| Formula | Symmetry | System | Functional | Remark | Result |
|---|---|---|---|---|---|
| LiYMgF6 | P312 | temperature: 300 | hybrid DFT (HSE06) | - | largest eigenvalue of the κl tensor at 300 K (HSE06 + BTE) 4.97 W m-1 K-1; Tr(κL)/3 of the isotope-pure crystal at 300 K from the phonon Boltzmann equation with HSE06 4.11 W m-1 K-1; fractional four-phonon scattering rate Γ4/Γ_tot of heat-carrying phonons at 300 K from the HSE06 Boltzmann transport equation (BTE) 9.0 %; Λ at κ_cum/κL = 0.5 (HSE06 phonon BTE, 300 K) 15.3 nm; lattice thermal conductivity along the a axis at 300 K from the Boltzmann transport equation with HSE06 3.66 W m-1 K-1; b-axis lattice thermal conductivity at 300 K (HSE06, phonon BTE) 3.66 W m-1 K-1 |
| trigonal InAl₃N₂As₂ (11-20) surface | P3m1 | 3.6 Å film | hybrid DFT (HSE06) | doubtful: it includes the strain energy of another functional's geometry | surface energy per unit area 0.34 J m-2 |
| orthorhombic CaMg₃Cu | Cmmm | - | DFT (r2SCAN) | - | Cu NQCC (absolute value) 6.65 MHz; maximum copper nuclear quadrupole resonance (NQR) frequency 3.75 MHz |
| orthorhombic Sc₂Pd₂Ge₃ | Cmcm | - | DFT (r2SCAN) | - | unscreened Drude plasma energy 2.56 eV; minimum unscreened plasma energy over polarizations 2.03 eV; lowest volume plasmon energy Ep 15.77 eV; total solar absorptance of an opaque surface 47 %; T_lum (film thickness 10 nm) 23 %; hyperbolic spectral bandwidth Δ(ħω) 0.00 eV |